compound & space group & system & method & result \\
\hline
RbNaTa$_2$O$_6$ & Amm2 & - & r2SCAN & electronic permittivity by r2SCAN 4.85 \\
Au$_2$InAl$_3$ & P-4m2 & - & r2SCAN & electrons per atom (filled shells, Al 3p) 2.2; band centre from the Fermi level (filled shells, Al 3p) -3.79 eV \\
CoRu$_2$Ni$_3$GeSi$_5$ & P4mm & - & MACE-MPA-0 (machine-learned potential) & formation energy -0.39 eV per atom \\
VMo$_4$Ir$_5$ & P4/mmm & - & r2SCAN & volume 14.5 Å³ per atom \\
Ba$_2$Mg$_3$Bi$_4$ & Cmce & - & r²SCAN+rVV10 & field gradient Vzz (Ba) 1.08 ×10²¹ V/m²; field gradient's asymmetry (Ba) 0.80; quadrupole coupling size (Ba) 6.16 MHz; highest NQR line (Ba) 3.39 MHz \\
K$_2$LiInAs$_2$ & Cmce & - & r²SCAN+rVV10 & electron mass (along a) 0.16 m_e; electron mass (along c) 0.18 m_e; electron mass (along b) 0.18 m_e \\
monazite-type BiAsO$_4$ & - & V$_{\mathrm{Bi}}$ & HSE06 & transition level above valence band (+1/-3) 1.46 eV; transition level below conduction band (+1/-3) 3.36 eV \\
VGa & P2$_1$/m & - & r2SCAN & quadrupole coupling size (Ga) 17.3 MHz; highest NQR line (Ga) 9.83 MHz \\
LiPS & P2$_1$/m & - & vdW-DF2 & volume 20.3 Å³ per atom \\
Y$_3$ZrSb$_4$ & P2/c & - & r²SCAN+rVV10 & formation energy -1.23 eV per atom \\
K$_2$CeMgSe$_4$ & P2/m & - & r²SCAN+rVV10 shifted to the HSE06 gap & refractive index at long wavelengths 2.34; electronic permittivity 5.48; refractive index at 589 nm 2.66; birefringence at long wavelengths 0.255; birefringence at 589 nm 0.476; onset of direct absorption at 1 per μm 2.29 eV \\
Ba3InGaGe2 & Imm2 & - & r2SCAN & electrons per atom (filled shells, Ge 4p) 3.6; band centre from the Fermi level (filled shells, Ge 4p) -1.72 eV \\